Simulation summary

[r²SCAN] Sc5SbBi4 in Immm: unit cell volume (20 atoms) = 537.3 Å³
[r²SCAN] Zr2FePdCu2In2 in P-4m2: unit cell volume (8 atoms) = 133.9 Å³
[r²SCAN] NiCo2Se2 in I4/mmm: unit cell volume (10 atoms) = 202.4 Å³
[MACE-MPA-0 (machine-learned potential)] Ba2ScNbO6 in Pmm2: volume of the conventional unit cell (10 atoms) = 146.6 Å³
[rVV10] C38H40Cl6N6O2S2 in P-1: cell volume V (94 atoms) = 994.7 Å³
[GGA-PBEsol] HfTiNb2O8 in I-42m: unit-cell volume (24 atoms) = 250.1 Å³
[TM] ZrRuPdGa in I-4m2: volume of the unit cell = 125.2 Å³, number of formula units Z = 2
[PBE+U] Rb4BaV5O15 in C2/m: volume of the unit cell = 688.5 Å³, number of atoms in the cell = 50
[MACE-MPA-0 (machine-learned potential)] InAl2As2Sb in Imm2: unit-cell volume = 326.4 Å³, number of atoms in the cell = 12, volume per atom = 27.20 Å³
[r2SCAN+rVV10] Fr2KEuBr6 in Fm-3m: unit-cell volume (Z = 4) = 1627 Å³, volume per atom = 40.67 Å³
[rVV10] HfNbMoS6 in R3 (remark: not the ground state): unit cell volume (hexagonal axes) = 546.8 Å³, number of formula units Z = 3
[LDA] TlCdCrCl6 in P312: unit cell volume = 229.1 Å³, number of formula units Z = 1
[GGA-PBEsol] Co2Ni2Cu3 in Imm2: unit-cell volume (Z = 2) = 150.9 Å³
[MS-B86bl] NiB2 in Pmmn: cell volume V (Z = 2) = 47.45 Å³
[WC] Pb4SbAsBr2 in I-4m2: unit cell volume = 506.7 Å³, number of atoms in the cell = 16, volume per atom = 31.67 Å³
[r²SCAN] Zr4Ga2S in Pbam: unit-cell volume (14 atoms) = 290.8 Å³
[EAM (force field)] PtAg2 in I4/mmm: cell volume = 95.43 Å³, number of formula units Z = 2
[r2SCAN+U] manganese(II) oxide in Cmmm: unit cell volume (28 atoms) = 344.4 Å³
[r²SCAN] Ca2AgAl in P4/mmm: volume of the unit cell (Z = 1) = 101.8 Å³
[PET-OMAD-S (machine-learned potential)] Y2AlSi2 in Immm: cell volume V = 198.3 Å³, number of atoms in the cell = 10
[GGA-PBEsol] Na2CdPb in F-43m: unit cell volume = 397.3 Å³, number of formula units Z = 4, volume per atom = 24.83 Å³
[HSE03] ZrTa2Nb3 in P4/mmm: unit cell volume = 112.7 Å³, number of atoms in the cell = 6, volume per atom = 18.78 Å³
[MACE-MPA-0+D3(BJ) (machine-learned potential)] CdZnSeS in P3m1: unit cell volume = 95.20 Å³, number of formula units Z = 1, volume per atom = 23.80 Å³
[GGA-PBEsol] TiNb2Si3Ge3 in C2: unit cell volume (Z = 2) = 269.1 Å³
[r²SCAN] NiPtIn3 in P2/m: conventional cell volume (Z = 2) = 190.8 Å³
[LDA] YNi4In in F-43m: unit cell volume = 325.0 Å³, number of formula units Z = 4
[GGA-PBE] rocksalt scandium bismuthide in Fm-3m: cell volume V = 219.6 Å³, number of formula units Z = 4, volume per atom = 27.45 Å³
[vdW-DF] Y4Se3SCl4 in Fmm2: unit cell volume (48 atoms) = 1443 Å³
[r2SCAN+rVV10] Cs2SrThSe4 in P2/m: unit cell volume (Z = 1) = 284.2 Å³, volume per atom = 35.52 Å³
[GGA-PBEsol] AlB2-type MgB2 in P6/mmm: unit cell volume (3 atoms) = 28.47 Å³
[GGA-PBEsol] PdNiSn in P4/nmm: volume of the conventional unit cell = 93.80 Å³, number of formula units Z = 2
[r2SCAN-L] aluminum bromide in P21/c: unit cell volume (16 atoms) = 548.8 Å³, volume per atom = 34.30 Å³